A15 Ta3Ge [Pm-3n] by PBEsol => unit cell volume (8 atoms) 134.0 Å³, volume per atom 16.74 Å³
CaOsN₃ [Cmcm, No. 63] by r²SCAN => unit-cell volume 275.0 Å³, number of atoms in the cell 20
MgNi6In6 [Immm] by r²SCAN => unit cell volume 417.0 Å³, number of atoms in the cell 26
Ba₃GaTiN₄ [P1, No. 1] by r²SCAN => cell volume 349.0 Å³, number of atoms in the cell 18
SrIrZn₂ [R3̄m, No. 166] by PBEsol => volume of the conventional unit cell (hexagonal axes) 251.0 Å³, number of formula units Z 3
Zn₆SSe₅ [Cm, No. 8] by Stillinger-Weber (force field) => cell volume 535.2 Å³, number of formula units Z 2
Sc₃YAl₂N₆ [Cm, No. 8] by MACE-MPA-0 (machine-learned potential) => unit cell volume 321.3 Å³, number of formula units Z 2, volume per atom 13.39 Å³
Al4PAs3 [R3m] by MACE-MPA-0 (machine-learned potential) => conventional cell volume (hexagonal axes) 543.9 Å³, number of formula units Z 3
LiPtIn₂ [Fm3̄m, No. 225] by vdW-DF => unit cell volume 308.2 Å³, number of atoms in the cell 16
ScTiSb [I4/mmm, No. 139] by r2SCAN+rVV10 => conventional cell volume (12 atoms) 250.1 Å³, volume per atom 20.84 Å³
Cu₂HfSe₃ [C2/m, No. 12] by r²SCAN => cell volume V (Z = 4) 501.4 Å³
BeCd₄Se₅ [I4̄, No. 82] by MACE-MPA-0 (machine-learned potential) => cell volume (20 atoms) 539.0 Å³
K₂Li₃Sb [P3̄m1, No. 164] by r²SCAN => unit cell volume (Z = 2) 449.2 Å³, volume per atom 37.43 Å³
TlScS₂ [P3̄m1, No. 164] by r2SCAN+rVV10 => unit cell volume (Z = 1) 92.56 Å³, volume per atom 23.14 Å³
CoGa₂Al₆ [P6̄2m, No. 189] by LDA => volume of the conventional unit cell (Z = 1) 136.8 Å³
Zn₂AlO₂N [Cmc2₁, No. 36] by HSE06 => unit cell volume 272.2 Å³, number of atoms in the cell 24, volume per atom 11.34 Å³
AlTa₃N₆ [Ia3̄, No. 206] by r²SCAN => volume of the conventional unit cell (80 atoms) 888.8 Å³, volume per atom 11.11 Å³
MgHfO₃ [R3̄, No. 148] by HSE06 => cell volume V (hexagonal axes) 344.7 Å³, number of formula units Z 6
AgSnSb [F4̄3m, No. 216] by r²SCAN => unit cell volume 315.6 Å³, number of atoms in the cell 12, volume per atom 26.30 Å³
Pa₂Os₂In [P4/mbm, No. 127] by r²SCAN => unit cell volume 209.7 Å³, number of formula units Z 2
InSb [C2/m, No. 12] by TPSS => conventional cell volume (4 atoms) 107.9 Å³, volume per atom 26.98 Å³
Bi₂CdSnO₆ [R3, No. 146] by HSE06 => cell volume (hexagonal axes, 30 atoms) 442.8 Å³
KLaSn2O6 [I-42m] by PBEsol => unit cell volume (Z = 2) 263.3 Å³
Ga₃As₂Sb [P3m1, No. 156] by MACE-MPA-0 (machine-learned potential) => unit cell volume 154.2 Å³, number of formula units Z 1
ZnGa₁₄GeN₁₆ [Pmm2, No. 25] by r2SCANh => cell volume 361.3 Å³, number of atoms in the cell 32
C₅H₅NICl [P1̄, No. 2] by r2SCAN+rVV10 => conventional cell volume 351.3 Å³, number of atoms in the cell 26
BaCdH₂O₂F₂ [Pm, No. 6] by SevenNet-0 (machine-learned potential) => unit-cell volume (8 atoms) 118.5 Å³, volume per atom 14.81 Å³
TaMoO4 [Pm] by rev-vdW-DF2 => volume of the conventional unit cell (6 atoms) 71.73 Å³
Ba₂NaAuO₄ [P4/mmm, No. 123] by SevenNet-l3i5 (machine-learned potential) => conventional cell volume (8 atoms) 141.1 Å³, volume per atom 17.64 Å³
ScBr3 [C2/m] by r2SCAN+rVV10 => volume of the conventional unit cell 482.7 Å³, number of atoms in the cell 16, volume per atom 30.17 Å³
TaPd₅ [C2/m, No. 12] by r2SCAN+rVV10 => volume of the conventional unit cell 179.2 Å³, number of formula units Z 2, volume per atom 14.94 Å³
NbW₄Mo₅ [P4/mmm, No. 123] by r2SCAN+SOC => volume of the unit cell (10 atoms) 159.5 Å³, volume per atom 15.95 Å³